First-principles data

We ran r²SCAN on Ca5Ga3 [I4/mcm, tetragonal] and found that its total spin moment is 0.18 μB/formula unit.
We ran r2SCAN+U on Ba6Mo5O24V [P-1, triclinic] (remark: the magnetic order is undecided) and found that its total spin moment is 1.00 μB/formula unit.
When Ce3Pt4 [R-3, rhombohedral] is calculated with r²SCAN (remark: the magnetic order is undecided), the total spin moment is 2.89 μB/formula unit.
When AuSn3Ti12 [Pmmm, orthorhombic] is calculated with r²SCAN, the total spin moment is 3.13 μB/formula unit.
We ran HSEsol on Mn2NbO8Ti [Cmmm, orthorhombic] (remark: not the ground state) and found that its total spin moment is 7.00 μB/formula unit.
We ran HLE17 on Co4Ir2NiRh [P4/mmm, tetragonal] and found that its total spin moment is 10.89 μB/formula unit.
When Ge3MgN4 [P212121, orthorhombic] is calculated with r2SCAN+rVV10, the total spin moment is 0.00 μB/formula unit.
When BMoO3 [R-3c, rhombohedral] is calculated with HSE, the total spin moment is 0.00 μB/formula unit.